Calculated properties

As measured, As2Se3 (amorphous) has an optical gap of 1.8 eV (approximate).
Task: estimate the HSE06 hybrid DFT result for As<sub>2</sub>Se<sub>3</sub> (P-3m1, No. 164).
Answer: theoretical electronic band gap 0.89 eV

Task: estimate the r²SCAN+rVV10 result for CsPuH<sub>2</sub>Br<sub>8</sub> (P-1, No. 2).
Answer: H 1s-band center vs. VBM (occupied states) -4.70 eV, Br 4p PDOS per atom integrated over occupied states 5.2 and Br 4p-band center vs. VBM (occupied states) -1.30 eV

Q: What does r²SCAN+U+rVV10 shifted to the HSE06 gap give for AgMn<sub>5</sub>Br<sub>12</sub> (C2/m, No. 12)?
A: The refractive index in the long-wavelength limit is 2.51, the ε<sub>inf</sub> is 6.29, the index of refraction n for 589 nm light is 1.82, the long-wavelength Δn is 0.735, the birefringence at 589 nm is 0.282 and the E<sub>onset</sub> (direct absorption, α = 1/μm) is 0.81 eV.

Q: What does r²SCAN+rVV10 give for K<sub>3</sub>LaY<sub>2</sub>Te<sub>6</sub> (C2/m, No. 12)?
A: The zz component of the La electric-field-gradient tensor in its principal axis system is 1.81 ×10²¹ V/m², the La quadrupolar asymmetry parameter η<sub>Q</sub> is 0.06, the absolute value of the nuclear quadrupole coupling constant of lanthanum is 9.03 MHz, the highest pure quadrupole resonance frequency of lanthanum is 1.93 MHz, the zz component of the Y electric-field-gradient tensor in its principal axis system is 0.083 ×10²¹ V/m² and the Y quadrupolar asymmetry parameter η<sub>Q</sub> is 0.61.

Q: What does G₀W₀@r²SCAN give for scheelite-type SrWO<sub>4</sub> (start: r²SCAN)?
A: The minimum direct G0W0 band gap (r2SCAN starting point) is 7.05 eV and the G₀W₀/r²SCAN gap difference E<sub>g</sub>(direct) − E<sub>g</sub>(fundamental) is 0.00 eV.

Q: What does r2SCAN meta-GGA give for Ti<sub>5</sub>NbIn<sub>2</sub> (I4/mmm, No. 139)?
A: The avg. Bader charge (Ti) is 0.67 e, the avg. Bader charge (Nb) is -1.23 e and the avg. Bader charge (In) is -1.07 e.

Q: What does DFT (PBEsol) give for ZnInGaSe<sub>2</sub>Te<sub>2</sub> (C2, No. 5) (remark: doubtful)?
A: The ε(0) is 12.6.

Q: What does r2SCAN meta-GGA give for FeRhPt<sub>2</sub> (P4/mmm, No. 123)?
A: The magnitude of the spin contribution to the iron magnetic moment in the presence of SOC is 3.50 μ_B, the magnitude of the spin contribution to the rhodium magnetic moment in the presence of SOC is 0.65 μ_B, the magnitude of the spin contribution to the platinum magnetic moment in the presence of SOC is 0.33 μ_B and the total spin magnetization with SOC is 4.64 μB per formula unit.

Q: What does HSE06+D3(BJ) give for ZrS<sub>2</sub> (R-3m, No. 166)?
A: The lowest ω<sub>opt</sub>(Γ) (< 0 if imaginary) is 173.3 cm^-1.

Task: estimate the r²SCAN+U result for Ca<sub>2</sub>MnTaO<sub>6</sub> (P2<sub>1</sub>/m, No. 11) (T = 300 K).
Answer: κ<sub>ph</sub> ∥ a 4.5 W/m·K, lattice thermal conductivity along [010] 5.6 W/m·K and lattice part of the thermal conductivity along c 4.2 W/m·K

Task: estimate the r2SCAN meta-GGA result for Ba<sub>6</sub>Sr<sub>2</sub>Mg (C2/m, No. 12).
Answer: theoretical electronic band gap 0.00 eV

Task: estimate the r2SCAN meta-GGA result for SrAg4Al9 (I4/mcm).
Answer: density of states at the Fermi level 0.40 per eV per atom

Q: What does MACE-MPA-0 (machine-learned potential) give for Sc<sub>3</sub>GaSe<sub>3</sub>S<sub>3</sub> (R3, No. 146)?
A: The enthalpy of formation is -1.40 eV atom⁻¹.

Q: What does r2SCAN meta-GGA give for ZrNb<sub>5</sub>C<sub>5</sub> (001) (C2/m, No. 12) (top layer Nb, then NbC)?
A: The workfunction is 3.01 eV.

Task: estimate the HSE06+BSE result for Rb<sub>2</sub>CdF<sub>4</sub> (I4/mmm, No. 139) (+1.6% (001) biaxial strain).
Answer: binding energy E<sub>b</sub> of the lowest-energy direct exciton 1.600 eV, photon energy of the first optically allowed exciton resonance 5.343 eV and index of refraction at 589 nm (excitons included) 1.553

Task: estimate the r2SCAN meta-GGA result for Pt<sub>4</sub>NiCd (P4/mmm, No. 123) (remark: doubtful: the run may have ended in a false, metastable or unconverged electronic or spin state).
Answer: DOS within ~0.2 eV of E<sub>F</sub> 1.227 states/eV per atom and maximum local spin moment 0.001 μ_B

Q: What does r2SCAN meta-GGA give for 6H-perovskite Ba<sub>3</sub>LuRu<sub>2</sub>O<sub>9</sub>?
A: The root-mean-square displacement of Ba along one axis at 298 K is 0.088 Å, the root-mean-square displacement of Lu along one axis at 298 K is 0.059 Å, the root-mean-square displacement of Ru along one axis at 298 K is 0.056 Å and the root-mean-square displacement of O along one axis at 298 K is 0.092 Å.

Q: What does HSE06 hybrid DFT give for Cs2PdI2Cl2 (Pmm2)?
A: The theoretical minimum direct energy gap is 2.44 eV, the theoretical electronic band gap E<sub>g</sub> with SOC included is 2.05 eV and the theoretical minimum direct band gap with spin-orbit coupling is 2.30 eV.

Task: estimate the r²SCAN+rVV10 with HSE06 band edges result for a substitutional I impurity at the Te site in BiSiTe<sub>3</sub> (R-3, No. 148).
Answer: number of unpaired electrons (q = +1) 0.00, number of unpaired electrons (q = 0) 1 and number of unpaired electrons (q = -1) 0.00

Task: estimate the r2SCAN meta-GGA result for Y4NiGe8 (Pmm2).
Answer: Re ε<sub>r</sub> at 633 nm wavelength 0.29 and ε<sub>2</sub> at 633 nm 18

Q: What does HSE06 hybrid DFT give for Cs3SiB11H2 (C2/m)?
A: The theoretical electronic band gap is 0.82 eV.

Q: What does r2SCAN meta-GGA give for SrLa<sub>22</sub>ThOTe<sub>47</sub> (P1, No. 1)?
A: The enthalpy of formation is -1.62 eV atom⁻¹.

Q: What does r²SCAN+rVV10 give for B3 AlSb(110)/cubic GeTe(100)?
A: The separation work is 0.662 J m⁻², the shortest interatomic distance across the interface is 2.69 Å and the interface dipole is 0.328 eV.

Task: estimate the r²SCAN+rVV10 result for K4Ba2GeP4 (Cc).
Answer: energy above the ground-state hull 0.0 meV per atom, E<sub>coh</sub> 3.17 eV atom⁻¹ and ρ<sub>calc</sub> 3.06 g/cm3